Within SevenNet-l3i5 (machine-learned potential), YWO$_4$ (space group Cmmm, #65) is found to have a unit cell volume (Z = 2) of 163.8 Å³.
TiO (space group P-6m2, #187) was studied in GFN1-xTB (tight binding), where its unit cell volume (Z = 1) equals 20.70 Å³.
Within r²SCAN, HfTe2 (space group P-3m1) is found to have a unit cell volume (3 atoms) of 96.99 Å³.
Within PET-OMat-S (machine-learned potential), Lu$_4$Se$_3$S (space group Pm-3m, #221) is found to have a unit cell volume of 173.1 Å³, a number of formula units Z of 1 and a volume per atom of 21.63 Å³.
Within r2SCAN+U, LiSrPuCl$_6$ (space group P-31c, #163) is found to have a unit cell volume (Z = 2) of 506.9 Å³.
BaRu$_2$BP (space group I4mm, #107) was studied in r2SCAN+D3(BJ)-ATM, where its unit cell volume (Z = 2) equals 186.1 Å³.
Ge2N2O (space group Cmc21) was studied in r²SCAN, where its unit cell volume equals 276.1 Å³ and its number of atoms in the cell equals 20.
Within GGA-PBE, Ta2RuCo (space group P4/mmm) (remark: not the ground state) is found to have a unit cell volume (Z = 1) of 61.25 Å³.
Zr4Cu3As8 (space group P-42m) was studied in r²SCAN, where its unit cell volume equals 266.4 Å³ and its number of atoms in the cell equals 15.
Sn$_6$Se$_2$S$_3$ (space group C2, #5) was studied in r²SCAN, where its unit cell volume equals 575.4 Å³ and its number of formula units Z equals 2.
Within r²SCAN, Nb$_{48}$GaSi$_{15}$ (space group P1, #1) is found to have a unit cell volume of 1091 Å³, a number of atoms in the cell of 64 and a volume per atom of 17.05 Å³.
Within r²SCAN, Zr2CuB2 (space group Cmmm) is found to have a unit cell volume (Z = 2) of 132.0 Å³.